Simulation summary

| crystal | symmetry | theory | remark | result |
|---|---|---|---|---|
| Mg2Sc3VS8 | R-3m, No. 166 | r2SCAN | - | conventional cell volume (hexagonal axes, 42 atoms) 883.7 Å³ |
| thallium bismuth ditelluride (TlBiTe2) | R-3m, No. 166 | PET-OMAD-S (machine-learned potential) | - | conventional cell volume (hexagonal axes) 402.9 Å³; number of atoms in the cell 12; volume per atom 33.57 Å³ |
| CuAgAl2O4 | I-4, No. 82 | HSE06 | - | conventional cell volume (Z = 2) 190.7 Å³; volume per atom 11.92 Å³ |
| B6N5As | Amm2, No. 38 | PBE+D3(BJ) | - | conventional cell volume (24 atoms) 241.6 Å³; volume per atom 10.07 Å³ |
| NbBe2B2 | I4/mmm, No. 139 | r2SCAN | - | conventional cell volume (Z = 2) 86.70 Å³ |
| W5Sb4 | I4/m, No. 87 | PET-OMAD-S (machine-learned potential) | - | conventional cell volume 372.3 Å³; number of formula units Z 2 |
| SrCa2Te2Se | C2/m, No. 12 | PBEsol | doubtful: it relaxed to a cell whose proportions differ from the given one's by over 8% | conventional cell volume 736.4 Å³; number of formula units Z 4; volume per atom 30.68 Å³ |
| ScIn2I7 | P1, No. 1 | r2SCAN+rVV10 | - | conventional cell volume 445.4 Å³; number of formula units Z 1; volume per atom 44.54 Å³ |
| Ba3Mg3In2Ge | P-62m | PBEsol | - | conventional cell volume 282.6 Å³; number of atoms in the cell 9 |
| 2H-copper aluminum dioxide | P6_3/mmc, No. 194 | rigid-ion Morse (force field) | - | conventional cell volume 78.72 Å³; number of atoms in the cell 8 |
| Mn2NiPd7 | Cmmm | PBE | - | conventional cell volume 294.0 Å³; number of formula units Z 2; volume per atom 14.70 Å³ |
| SnSi2CGe2 | I-4m2, No. 119 | PBEsol | - | conventional cell volume 226.1 Å³; number of formula units Z 2 |
| L12 Fe3Ga | Pm-3m | PBEsol | - | conventional cell volume 46.63 Å³; number of formula units Z 1 |
| Ge5Sn7 | Pmm2, No. 25 | GFN1-xTB (tight binding) | - | conventional cell volume (Z = 1) 350.7 Å³ |
| vanadium diantimonide (VSb2) | Pnnm, No. 58 | r2SCAN | - | conventional cell volume 144.1 Å³; number of atoms in the cell 6 |
| TaSiC2 | Pmm2, No. 25 | rev-vdW-DF2 | - | conventional cell volume 46.46 Å³; number of atoms in the cell 4 |